First-principles data

crystal, symmetry, case, method, remark, result
Ag2WO4, Pnnm, "Ag vacancy, site 4e at 0 0 0.28, in equilibrium with the phases into which the crystal would decompose", r2SCAN with HSE06 band edges, further charges may be stable, energy of defect formation with the Fermi level at the gap centre 0.21 eV
GaAl(H2S)BrCl5·H2O, P21, -, r2SCAN+rVV10, -, net spin moment 0.00 μ_B/atom
Y13Gd3O24, C2, for T = 600 K, r2SCAN, -, κL along a in a single 100 nm grain 3.3 W/mK; grain-interior phonon thermal conductivity parallel to b at 100 nm grain size 3.2 W/mK; lattice thermal conductivity along the c axis within a single 100 nm grain 3.3 W/mK
InRb4SbBr12, P4/mmm, -, r2SCAN+rVV10 shifted to the HSE06 gap, -, "real part of the refractive index at 589 nm with the electric field perpendicular to c 1.64; n (E ∥ c, λ = 589 nm) 1.61"
Al2ZnSe4(101), I-4, -, r2SCAN+rVV10, may be polar, surface formation energy 0.66 J/m²
Pt2Mg9Sr, I41/amd, -, r2SCAN, -, ΔEf -0.41 eV atom⁻¹
CdCu2CaBa2O6, P4/mmm, -, r2SCAN shifted to the HSE06 gap, -, long-wavelength index of refraction 2.38; clamped-ion dielectric permittivity ε(∞) 5.68; refractive index at 589 nm 3.20; long-wavelength Δn 0.308; Δn at 589 nm 1.169; photon energy at which the direct absorption coefficient reaches 1 μm⁻¹ 1.99 eV
SnSbTeSe2, P21/m, -, r2SCAN+rVV10, -, real part of the dielectric constant at a wavelength of 633 nm 17; imaginary permittivity ε″ at 633 nm 12
PtIr2Ti3, Cmmm, -, r2SCAN, -, net spin moment 0.00 μ_B/atom
Pd5ScSi, P4/mmm, -, r2SCAN, -, Vzz(Sc) -0.89 ×10²¹ V/m²; asymmetry parameter of the electric field gradient at Sc 0.00; modulus of the scandium nuclear quadrupole coupling e²Qq/h 4.76 MHz; highest-frequency Sc NQR line 1.02 MHz; Vzz(Si) 0.14 ×10²¹ V/m²; asymmetry parameter of the electric field gradient at Si 0.00
CsNpF6, R-3, -, r2SCAN, -, formation energy relative to the convex hull 0.0 meV/atom; E_coh per atom 4.84 eV atom⁻¹; D_calc 5.23 g cm⁻³; formation energy with SOC -3.579 eV atom⁻¹
Hf2CoSe6, P-3m1, -, r2SCAN+rVV10, -, D_calc 7.27 g cm⁻³; formation energy with respect to competing phases 64 meV/atom; E_coh per atom 4.93 eV atom⁻¹; electronic density of states at the Fermi level N(EF) 0.23 per eV per atom
Fe6Ni3TeO15, R3c, -, r2SCAN+U, -, ΔEf -1.51 eV atom⁻¹
HfY2Rb2Se6, C2/m, -, r2SCAN+rVV10, -, Vzz(Rb) -5.01 ×10²¹ V/m²; asymmetry parameter of the electric field gradient at Rb 0.18; modulus of the rubidium nuclear quadrupole coupling e²Qq/h 16.2 MHz; highest-frequency Rb NQR line 8.14 MHz; Vzz(Y) 0.99 ×10²¹ V/m²; asymmetry parameter of the electric field gradient at Y 0.25
RuPtSrO6, P312, -, r2SCAN, -, bulk modulus B 102 GPa
Sc2VO8As, I-4m2, n-type carriers, HSE06 + SOC, -, Seebeck coefficient S at T = 300 K and doping concentration 1e+18 cm⁻³ -565 μV K⁻¹; Seebeck coefficient S at T = 300 K and doping concentration 1e+19 cm⁻³ -368 μV K⁻¹; Seebeck coefficient S at T = 300 K and doping concentration 1e+20 cm⁻³ -182 μV K⁻¹; Seebeck coefficient S at T = 300 K and doping concentration 1e+21 cm⁻³ -51 μV K⁻¹
Pd4Mg3Ca2, Cmce, -, r2SCAN, -, spectral width of the hyperbolic regime 0.00 eV; mean imaginary dielectric constant ε₂ due to interband transitions at wavelengths of 800 to 2500 nm 47
Sb2S3(20-1), C2/m, SbS termination above SbS and S, r2SCAN+rVV10, -, surface formation energy 0.21 J/m²
CrMgAgF6, P-31c, -, r2SCAN+U, -, net spin moment 0.33 μ_B/atom
Tl3SbS3, R3m, "Br_S center, defect formation energy minimized over growth conditions", r2SCAN+rVV10 with HSE06 band edges, further charges may be stable, energy of defect formation with the Fermi level at the gap centre 0.69 eV
6H-SiC, -, n-type carriers, HSE06 + SOC, -, Seebeck coefficient S at T = 900 K and doping concentration 1e+18 cm⁻³ -678 μV K⁻¹; Seebeck coefficient S at T = 900 K and doping concentration 1e+19 cm⁻³ -480 μV K⁻¹; Seebeck coefficient S at T = 900 K and doping concentration 1e+20 cm⁻³ -283 μV K⁻¹
PdCu2AgCl8, P2/m, -, r2SCAN+U+rVV10, -, ΔEf -0.63 eV atom⁻¹
Cu5Ta, C2/m, -, PBEsol, -, theoretical band-gap energy 0.00 eV
FeCuSi, Cmcm, -, SevenNet-l3i5 (machine-learned potential), -, cell volume per atom 12.0 Å3/atom
CuNi2Ti, Pmmn, -, r2SCAN, -, free-carrier plasma energy without interband screening 4.22 eV; lowest principal unscreened plasma frequency 3.13 eV; lowest plasmon energy ħω_pl 14.02 eV; solar absorptance at zero transmittance 41 %; visible light transmission (VLT) through a 10 nm film 16 %; spectral width of the hyperbolic regime 0.00 eV
LiNa3Cl2I2, C2, -, PBEsol, -, me* 0.39 m₀
Zn4P6ON12, I-43m, -, r2SCAN, -, stiffness coefficient c11 264 GPa; stiffness coefficient c12 121 GPa; stiffness coefficient c44 108 GPa
SnGa3Rh4La2, P-4m2, -, r2SCAN, -, stiffness coefficient c11 156 GPa; stiffness coefficient c12 108 GPa; stiffness coefficient c13 102 GPa; stiffness coefficient c33 178 GPa; stiffness coefficient c44 27.5 GPa; stiffness coefficient c66 32.0 GPa
CdZn3C4N8, I-42m, -, r2SCAN+rVV10, -, pressure dependence of the mean index of refraction d⟨n⟩/dP 5.20 10⁻³ per GPa; max. stress optical coefficient (SOC) 94.7 per TPa; maximum acousto-optic figure of merit M2 for longitudinal waves 3.23 10⁻¹⁵ s³/kg; maximum n⁷p²/(ρv) for Brillouin scattering 210.4 10⁻⁹ m² s/kg
Pb0.622Mg0.378Se, Fm-3m, random alloy, r2SCAN+rVV10, -, mean separation between nearest-neighbor lead and selenium atoms 3.04 Å; mean separation between nearest-neighbor magnesium and selenium atoms 2.84 Å
MnFr2I6, Fm-3m, -, MGGAC, -, net spin moment 0.33 μ_B/atom
Sr2PtRhO6, C2/m, -, HSE06, -, theoretical min. direct gap 1.37 eV